We ran DFT (r2SCAN) on monoclinic Ca2Pt2In3Ga intermetallic in Cm, No. 8 and found that its mean Bader basin volume V_Bader of Ca is 14.1 Å^3, its mean Bader basin volume V_Bader of Pt is 27.5 Å^3, its mean Bader basin volume V_Bader of In is 24.0 Å^3 and its mean Bader basin volume V_Bader of Ga is 19.0 Å^3. We ran HSE06 + SOC on tetragonal ZrSiTe in P4/nmm, No. 129 and found that its intrinsic Seebeck coefficient along the a axis at 300 K is -4 μV K⁻¹, its intrinsic Seebeck coefficient along the a axis at 900 K is -7 μV K⁻¹, its Seebeck coefficient Sc of the undoped material at 300 K is -26 μV K⁻¹, its Seebeck coefficient Sc of the undoped material at 600 K is -41 μV K⁻¹ and its Seebeck coefficient Sc of the undoped material at 900 K is -42 μV K⁻¹.